DFT results

We ran r²SCAN on W4Ir5Ga (P4/mmm) and found that its volume of the conventional unit cell is 146.7 Å³ and its number of formula units Z is 1.
We ran r²SCAN on orthorhombic Ti2CoNi (Amm2, #38) and found that its cell volume (8 atoms) is 106.6 Å³.
We ran r2SCAN+rVV10 on ilmenite-type NiMnO3 (R-3) and found that its unit cell volume (hexagonal axes, Z = 6) is 276.3 Å³.
We ran r²SCAN on orthorhombic Ag3AuGa3 (Amm2, #38) and found that its conventional cell volume is 482.9 Å³, its number of atoms in the cell is 28 and its volume per atom is 17.24 Å³.
We ran r²SCAN on Fe3Zn (Pm-3m) and found that its unit cell volume (4 atoms) is 48.36 Å³.
When monoclinic ordered Al0.5In0.5GaO3 (Cm, #8) is calculated with rVV10, the volume of the unit cell is 230.2 Å³ and the number of atoms in the cell is 20.
When tetragonal K2GaF5 (P4/mmm, #123) is calculated with HISS, the volume of the unit cell is 138.2 Å³, the number of formula units Z is 1 and the volume per atom is 17.28 Å³.
When tetragonal Al2Si (P4/mmm, #123) is calculated with r²SCAN, the conventional cell volume is 53.76 Å³, the number of atoms in the cell is 3 and the volume per atom is 17.92 Å³.
When monoclinic InAl3O6 (C2/m, #12) is calculated with SevenNet-0 (machine-learned potential), the volume of the conventional unit cell is 221.0 Å³ and the number of formula units Z is 2.
When tetragonal Tl2ZrBr5I (I4mm, #107) is calculated with PET-MAD-S 1.6 (machine-learned potential), the cell volume (18 atoms) is 640.6 Å³.
We ran PBEsol on Cs2ZnSnTe2Se2 (C2) and found that its cell volume is 546.5 Å³ and its number of atoms in the cell is 16.
When MgV2Se4 (C2/m) is calculated with HSE06 (remark: doubtful: a missing or small moment may come from starting with too little spin, or none), the cell volume (Z = 2) is 264.6 Å³ and the volume per atom is 18.90 Å³.
We ran rVV10 on La3S4 (I-43d) and found that its unit cell volume (Z = 4) is 684.3 Å³ and its volume per atom is 24.44 Å³.
When WC-type molybdenum mononitride (P-6m2, #187) is calculated with HSE06, the unit cell volume (2 atoms) is 19.69 Å³.
When In2GaAlSb2AsP (Cm) is calculated with vdW-DF, the unit cell volume is 492.0 Å³, the number of atoms in the cell is 16 and the volume per atom is 30.75 Å³.
We ran EAM (force field) on Ta (Im-3m) and found that its cell volume is 36.02 Å³ and its number of atoms in the cell is 2.